Computed values

According to r²SCAN+D4, H₂AlI₅ in P1, triclinic has a unit cell volume of 284.5 Å³ and a number of atoms in the cell of 8.

According to DFT (PBEsol), Ga6P5As in P3m1 has a unit cell volume (Z = 1) of 245.9 Å³.

According to r2SCAN meta-GGA, Na3Li2SbO5 in C2/m has a unit cell volume of 258.7 Å³ and a number of atoms in the cell of 22.

According to HSEsol, Ru₅Rh₃ in Amm2, orthorhombic has a unit cell volume of 208.2 Å³ and a number of formula units Z of 2.

According to r2SCAN meta-GGA, Na2Pd2US4 in C2/m has a unit cell volume of 367.2 Å³ and a number of atoms in the cell of 18.

According to DFT (PBEsol), LaBiInS4Cl in Cm has a unit cell volume (Z = 2) of 366.7 Å³.

According to PET-OMat-S (machine-learned potential), Tl₃VSe₄ in I4̄3m, cubic has a unit cell volume of 495.4 Å³ and a number of formula units Z of 2.

At the r2SCAN meta-GGA level, ScMg₂SnC in P4/mmm, tetragonal shows a unit cell volume of 88.95 Å³ and a number of formula units Z of 1.